crystal  symmetry  method  result
VTaC2  P-6m2, no. 187  r²SCAN  unit cell volume 41.64 Å³; number of atoms in the cell 4
NpP2  P4/nmm, no. 129  DFT-LDA  volume of the unit cell (Z = 2) 102.1 Å³
GaNiTi  P-62m, no. 189  GGA-PBE  unit-cell volume 125.8 Å³; number of formula units Z 3
HfCuKSe3  P2_1/m, no. 11  r²SCAN  unit cell volume 299.4 Å³; number of formula units Z 2
Mg4SSeTe2  P3m1  r²SCAN  cell volume 231.0 Å³; number of atoms in the cell 8; volume per atom 28.87 Å³
GaHf2B6  P6/mmm, no. 191  MACE-MPA-0 (machine-learned potential)  unit cell volume (Z = 1) 89.22 Å³
CdHg3S2Se2  Cmm2, no. 35  r²SCAN  unit cell volume 441.3 Å³; number of formula units Z 2
MoNaF6  Fm-3m, no. 225  MACE-MPA-0 (machine-learned potential)  unit cell volume 642.2 Å³; number of atoms in the cell 32
Al2PAs  Pm  PET-OMat-S+D3(BJ) (machine-learned potential)  unit cell volume 257.5 Å³; number of formula units Z 3
HgCu2SiSe2Te2  C2, no. 5  DFT-LDA  unit cell volume (16 atoms) 387.7 Å³
MoTaSi  P-62m, no. 189  OFR2  unit cell volume 135.9 Å³; number of atoms in the cell 9
ordered CdS0.25Te0.75  R3m, no. 160  PET-OMAD-S (machine-learned potential)  unit-cell volume (hexagonal axes) 760.9 Å³; number of atoms in the cell 24; volume per atom 31.70 Å³
Au3AgPd4  R-3m, no. 166  SevenNet-l3i5 (machine-learned potential)  volume of the unit cell (hexagonal axes) 400.7 Å³; number of atoms in the cell 24; volume per atom 16.69 Å³
CoNaRbO3  P2_1/m, no. 11  r2SCAN+U  unit cell volume 197.5 Å³; number of atoms in the cell 12
Pd3P2S8  P-3m1, no. 164  GGA-PBE  unit cell volume 347.4 Å³; number of atoms in the cell 13
CdLiO2  R-3m, no. 166  SevenNet-l3i5 (machine-learned potential)  cell volume (hexagonal axes) 137.4 Å³; number of atoms in the cell 12
CdLa  R-3m, no. 166  GGA-PBEsol  volume of the conventional unit cell (hexagonal axes, Z = 3) 172.6 Å³
SnMgO3  Pnma, no. 62  HSE  unit-cell volume 218.2 Å³; number of formula units Z 4; volume per atom 10.91 Å³
ordered In0.5Al0.5N  P3m1, no. 156  GGA-PBEsol  conventional cell volume 51.45 Å³; number of atoms in the cell 4
VO2(B)  C2/m  GGA-PBE  unit cell volume (24 atoms) 276.4 Å³; volume per atom 11.52 Å³
PuULiS4  Imma, no. 74  r2SCAN+rVV10  conventional cell volume (Z = 4) 727.4 Å³
VNi5Rh6  Immm  r²SCAN  unit-cell volume 300.5 Å³; number of formula units Z 2
NaLa2TaO6  P21/c  GGA-PBEsol  unit-cell volume 274.3 Å³; number of atoms in the cell 20; volume per atom 13.71 Å³
Zr8N5  R-3m, no. 166  r²SCAN  cell volume (hexagonal axes) 583.4 Å³; number of formula units Z 3
hexagonal close-packed Tb  -  HSEsol  volume of the unit cell 64.36 Å³; number of atoms in the cell 2; volume per atom 32.18 Å³
AlTi  P-6m2, no. 187  r²SCAN  unit cell volume (2 atoms) 33.02 Å³; volume per atom 16.51 Å³
NaAsF6  C2  r²SCAN  cell volume V 226.9 Å³; number of atoms in the cell 16
CrFeCuO4  P4_122, no. 91  r2SCAN+U  unit cell volume (Z = 4) 290.1 Å³
Cu2Ba3O6  Cmmm, no. 65  HSE06+D3  cell volume (Z = 2) 356.2 Å³
BaRaN2H2  P2_1/m, no. 11  r²SCAN  unit cell volume 224.2 Å³; number of formula units Z 2
cubic CdS  F-43m, no. 216  r²SCAN  volume of the conventional unit cell (8 atoms) 202.7 Å³
Zn2GeSiAs4  I-42m, no. 121  MACE-MPA-0 (machine-learned potential)  conventional cell volume (16 atoms) 367.1 Å³; volume per atom 22.94 Å³